Crystal  Space group  Method  Average self-force constant of W [N/m]  Average self-force constant of Al [N/m]
WAl12  No. 204  DFT-r2SCAN  287  100